CuCaGe3 (space group I4mm) by DFT (r2SCAN) => unscreened plasma energy of the conduction electrons 5.52 eV, minimum unscreened ħω_p over polarizations 2.45 eV, first (lowest) plasmon energy 15.07 eV, plasmonic quality factor −ε1/ε2 at 633 nm 0.09, opaque-surface solar absorptance α_sol 38 %, visible light transmittance of a 10 nm film 21 %
In4PtPd2Ba (space group R-3m) by DFT (r2SCAN) => worst-axis resistivity scaling figure of merit ρ0 × λ 47.5 ×10⁻¹⁶ Ω m²
EuPSe3 (space group P2_1/c) by r2SCAN+rVV10 => saturation magnetic polarisation Js 0.63 T
ZnRbAs (space group P6_3/mmc) by DFT (PBEsol) => lowest optical phonon frequency at Γ (imaginary shown as negative) 44.75 cm-1
hexagonal CdSe by SCAN => a-axis length 4.328 Å, c lattice constant 7.054 Å; vs expt.: a = 6.05 Å
Li3WP2O8 (space group C2/m) by r2SCAN+U => hull distance 31 meV/atom, D_calc 4.63 g/cc
CdBeGe2P4 (space group I-4) by DFT (r2SCAN) => formation energy -0.21 eV atom⁻¹
Zn15Ni8Ca (space group Cm) by DFT (r2SCAN) => formation energy -0.17 eV atom⁻¹